Task: estimate the r²SCAN result for Ru3CuAl4 [No. 47].
Answer: energy above hull 0.0 meV/atom, cohesive energy 5.34 eV/atom, states at Fermi level 0.23 per eV per atom, unenhanced Sommerfeld coefficient 4.24 mJ/(mol K²) and density 7.49 g/cm³

Task: estimate the r²SCAN result for TaNi9Sn2 [No. 123].
Answer: energy above hull 0.0 meV/atom, cohesive energy 4.91 eV/atom, states at Fermi level 0.32 per eV per atom, unenhanced Sommerfeld coefficient 9.0 mJ/(mol K²), density 10.6 g/cm³ and formation energy with spin-orbit coupling -0.212 eV/atom

Task: estimate the r²SCAN result for Hf2ZrPd4As4 [No. 6].
Answer: energy above hull 0.0 meV/atom, cohesive energy 5.08 eV/atom, states at Fermi level 0.09 per eV per atom, unenhanced Sommerfeld coefficient 2.3 mJ/(mol K²), density 9.82 g/cm³ and formation energy with spin-orbit coupling -0.872 eV/atom

Task: estimate the r²SCAN result for C40 VSi2.
Answer: energy above hull 0.0 meV/atom, cohesive energy 5.13 eV/atom, states at Fermi level 0.52 per eV per atom, unenhanced Sommerfeld coefficient 3.69 mJ/(mol K²) and density 4.75 g/cm³
In experiments on VSi2 (P6422), the Sommerfeld coefficient is 6.06 mJ/(mol K²) (low-temperature specific heat) and the density is 4.71 g/cm³ (C40, calculated from X-ray cell).

Task: estimate the r²SCAN result for Ca3Ag4Ga2 [No. 12].
Answer: energy above hull 50 meV/atom, cohesive energy 2.95 eV/atom, states at Fermi level 0.44 per eV per atom, unenhanced Sommerfeld coefficient 9.45 mJ/(mol K²) and density 5.63 g/cm³

Task: estimate the r²SCAN result for Y12Pd6In [Im-3].
Answer: energy above hull 16 meV/atom, cohesive energy 4.68 eV/atom, states at Fermi level 0.81 per eV per atom, unenhanced Sommerfeld coefficient 36.3 mJ/(mol K²) and density 6.09 g/cm³

Task: estimate the r²SCAN result for Zr3Fe2Rh [P4/mmm].
Answer: energy above hull 70 meV/atom, cohesive energy 5.63 eV/atom, states at Fermi level 0.57 per eV per atom, unenhanced Sommerfeld coefficient 8.10 mJ/(mol K²) and density 8.03 g/cm³

Task: estimate the r²SCAN result for Nb2MoAu [P4/mmm].
Answer: energy above hull 75 meV/atom, cohesive energy 5.57 eV/atom, states at Fermi level 0.88 per eV per atom, unenhanced Sommerfeld coefficient 8.32 mJ/(mol K²), density 11.53 g/cm³ and formation energy with spin-orbit coupling -0.116 eV/atom

Task: estimate the r²SCAN result for La2CuMnSe5 [No. 36].
Answer: energy above hull 41 meV/atom, cohesive energy 4.60 eV/atom, states at Fermi level 0.49 per eV per atom, unenhanced Sommerfeld coefficient 10.44 mJ/(mol K²) and density 6.16 g/cm³

Task: estimate the r²SCAN result for La7Co2Sn3 [No. 65].
Answer: energy above hull 84 meV/atom, cohesive energy 4.40 eV/atom, states at Fermi level 0.44 per eV per atom, unenhanced Sommerfeld coefficient 12.5 mJ/(mol K²), density 6.76 g/cm³ and formation energy with spin-orbit coupling -0.503 eV/atom

Q: What does r²SCAN give for Ag3ZnAl3 [No. 160]?
A: The energy above hull is 86 meV/atom, the cohesive energy is 2.93 eV/atom, the states at Fermi level is 0.21 per eV per atom, the unenhanced Sommerfeld coefficient is 3.43 mJ/(mol K²) and the density is 6.51 g/cm³.

Task: estimate the r²SCAN result for CuAg4 [No. 139].
Answer: energy above hull 52 meV/atom, cohesive energy 3.02 eV/atom, states at Fermi level 0.26 per eV per atom, unenhanced Sommerfeld coefficient 3.10 mJ/(mol K²) and density 10.19 g/cm³

Task: estimate the r²SCAN result for MgTi3Zn6 [P21/m].
Answer: energy above hull 86 meV/atom, cohesive energy 2.63 eV/atom, states at Fermi level 0.35 per eV per atom, unenhanced Sommerfeld coefficient 8.3 mJ/(mol K²) and density 6.05 g/cm³

Task: estimate the r²SCAN result for Ni2MnS4 [No. 74].
Answer: energy above hull 16 meV/atom, cohesive energy 4.12 eV/atom, states at Fermi level 0.38 per eV per atom, unenhanced Sommerfeld coefficient 6.30 mJ/(mol K²) and density 4.48 g/cm³

Task: estimate the r²SCAN result for NbVMo6 [No. 123].
Answer: energy above hull 15 meV/atom, cohesive energy 5.69 eV/atom, states at Fermi level 0.51 per eV per atom, unenhanced Sommerfeld coefficient 9.68 mJ/(mol K²) and density 9.59 g/cm³

Q: What does r²SCAN give for MoRhPt3 [Cm]?
A: The energy above hull is 38 meV/atom, the cohesive energy is 5.87 eV/atom, the states at Fermi level is 0.74 per eV per atom, the unenhanced Sommerfeld coefficient is 8.75 mJ/(mol K²), the density is 17.4 g/cm³ and the formation energy with spin-orbit coupling is -0.237 eV/atom.

Task: estimate the r²SCAN result for Ta5Mn24 [No. 217].
Answer: energy above hull 57 meV/atom, cohesive energy 4.03 eV/atom, states at Fermi level 0.73 per eV per atom, unenhanced Sommerfeld coefficient 49.9 mJ/(mol K²), density 9.00 g/cm³ and formation energy with spin-orbit coupling 0.010 eV/atom

Task: estimate the r²SCAN result for ScAlB3 [Cmcm].
Answer: energy above hull 30 meV/atom, cohesive energy 5.83 eV/atom, states at Fermi level 0.21 per eV per atom, unenhanced Sommerfeld coefficient 2.45 mJ/(mol K²) and density 3.50 g/cm³

Task: estimate the r²SCAN result for MgPdIn [No. 62].
Answer: energy above hull 14 meV/atom, cohesive energy 3.27 eV/atom, states at Fermi level 0.33 per eV per atom, unenhanced Sommerfeld coefficient 2.34 mJ/(mol K²) and density 7.31 g/cm³

Q: What does r²SCAN give for Mg3Pd7P2 [No. 65]?
A: The energy above hull is 73 meV/atom, the cohesive energy is 3.98 eV/atom, the states at Fermi level is 0.35 per eV per atom, the unenhanced Sommerfeld coefficient is 10.0 mJ/(mol K²) and the density is 7.47 g/cm³.

Task: estimate the r2SCAN+rVV10 result for Nb2PdTe5 [No. 12].
Answer: energy above hull 18 meV/atom, cohesive energy 4.31 eV/atom, states at Fermi level 0.34 per eV per atom, unenhanced Sommerfeld coefficient 6.40 mJ/(mol K²), density 7.53 g/cm³ and formation energy with spin-orbit coupling -0.489 eV/atom

Q: What does r²SCAN give for La3Al [No. 59]?
A: The energy above hull is 26 meV/atom, the cohesive energy is 4.08 eV/atom, the states at Fermi level is 1.06 per eV per atom, the unenhanced Sommerfeld coefficient is 10.00 mJ/(mol K²) and the density is 6.00 g/cm³.
As measured, La3Al (hexagonal, P63/mmc) has a density of 5.971 g/cm³ (X-ray density).

Q: What does r²SCAN give for TiCr4Al [No. 216]?
A: The energy above hull is 271 meV/atom, the cohesive energy is 3.58 eV/atom, the states at Fermi level is 0.79 per eV per atom, the unenhanced Sommerfeld coefficient is 11.16 mJ/(mol K²) and the density is 6.06 g/cm³.

Q: What does r²SCAN give for WPt3 [Pmmn]?
A: The energy above hull is 15 meV/atom, the cohesive energy is 6.54 eV/atom, the states at Fermi level is 0.60 per eV per atom, the unenhanced Sommerfeld coefficient is 5.64 mJ/(mol K²), the density is 20.98 g/cm³ and the formation energy with spin-orbit coupling is -0.262 eV/atom.